Simulation summary

At the DFT-r2SCAN level, Cr<sub>3</sub>Se<sub>6</sub>Sn<sub>2</sub> [C2/m] shows a magnetic moment per formula unit of 10.04 μB.

At the DFT-r2SCAN level, CdSnO3 [R3c] shows a net magnetisation of 0.00 μB per formula unit.

According to DFT-PBEsol, BaNb<sub>6</sub>S<sub>8</sub> [P-6] has a magnetic moment per formula unit of 0.00 μB.

At the HSE06+D3 level, BiSbTe<sub>3</sub> [R3m] shows a magnetic moment of 0.00 μB per formula unit.

At the DFT-PBEsol level, Ni<sub>5</sub>Pt<sub>3</sub> [P4/mmm] shows a total magnetic moment per formula unit of 4.29 μB.

At the r²SCAN+rVV10 level, vanadyl arsenate (VO(AsO<sub>4</sub>)) [P4/n] shows a total magnetic moment per formula unit of 0.00 μ_B.

According to vdW-DF-cx, Sn<sub>2</sub>Y [Cmcm] has a total magnetic moment per formula unit of 0.00 μ_B.

At the r²SCAN+rVV10 level, tungsten oxytribromide (WOBr<sub>3</sub>) [Immm] shows a magnetic moment of 0.00 μB per formula unit.